Computed values

GGA-PBE predicts that Ti2GeSi3 (space group Aem2) has a volume of the unit cell of 358.9 Å³ and a number of formula units Z of 4.

r²SCAN gives B1 ScAs a conventional cell volume of 164.1 Å³ and a number of atoms in the cell of 8.

r²SCAN gives rhombohedral MgCdRe3N6 (magnesium cadmium rhenium nitride) (space group R3) a unit cell volume (hexagonal axes, Z = 3) of 368.6 Å³.

GGA-PBE predicts that cubic Fe2Ir3B (iron iridium boride) (space group P4332) has a conventional cell volume of 305.3 Å³ and a number of atoms in the cell of 24.

HISS predicts that tetragonal intermetallic CuAuSn (space group I4mm) has a volume of the conventional unit cell (6 atoms) of 107.6 Å³ and a volume per atom of 17.93 Å³.

MACE-MPA-0 (machine-learned potential) gives orthorhombic TiSiO4 (space group Pmc21) a conventional cell volume (Z = 2) of 223.3 Å³.

r²SCAN gives tetragonal intermetallic Co4Pt5In (space group P4/mmm) a unit cell volume (Z = 1) of 141.6 Å³ and a volume per atom of 14.16 Å³.

TM gives Rb2PdO2 (space group Immm) a cell volume (10 atoms) of 176.7 Å³.